Computed values

HfNiZnO4 in #74 was studied in r²SCAN+U, where its B/G ratio equals 2.53, its longitudinal speed of sound equals 5.83 km s⁻¹, its shear wave velocity equals 2.97 km s⁻¹, its mean sound velocity v_m equals 3.33 km s⁻¹, its characteristic Debye temperature Θ equals 439 K and its minimum lattice contribution to the thermal conductivity equals 1.3 W m⁻¹ K⁻¹.
Rb2AgAuTe2 in P-6m2 was studied in r²SCAN+D3(BJ), where its volume equals 33.1 Å³ per atom.
YMg(100) deposited on CaMoO4(001) was studied in r²SCAN+rVV10 with HSE06 band edges (remark: this method failed a lab check: a barrier's change between two metals on one substrate), where its Schottky barrier to the conduction band equals 0.31 eV and its Schottky barrier to the valence band equals 4.50 eV.
Fe3Se8 in #148 was studied in r²SCAN, where its magnetization M equals 0.28 μB/atom.
V2Mn in I4/mmm (-1.5% biaxial strain in the (110) plane, other dimensions held) was studied in LDA, where its calculated electronic band gap equals 0.00 eV.
Rh3Zn2Ga in P-3m1 was studied in r²SCAN, where its ρλ along the worst axis equals 11.8 ×10⁻¹⁶ Ω m².
Rb3KF8 in #71 was studied in GGA-PBEsol (remark: doubtful: the cell and its end members may not have kept one structure), where its ΔH_mix relative to RbF2 (I4/mmm) and KF2 (I4/mmm) equals 3.158 meV/atom.
MoUO4 in #65 was studied in r²SCAN+U, where its energy above the hull (EAH) equals 18 meV/atom and its ρ equals 8.14 g/cm^3.
Tm2S3 in #62 was studied in the study of doping limits (r²SCAN, against HSE06's band edges), where its n-type doping limit (E_CBM − E_F) equals -1.017 eV and its E_pin(p-type) − E_VBM equals 0.08 eV.
Within r²SCAN, the (10-10) surface of hexagonal WSi2 in P6222 (ending in half a plane of Si over W and, on the other side, ending in half a plane of Si over Si) is found to have a γ_avg of 2.24 J/m² and a mean tensile surface stress averaged over in-plane directions of 3.2 N/m.
AgPd2Y3 in #65 was studied in r²SCAN, where its density of electronic states at ε_F equals 0.67 per eV per atom.
Ag3KSe2 in #164 was studied in r²SCAN (remark: without LO-TO splitting), where its top zone-centre optical mode equals 266 cm-1.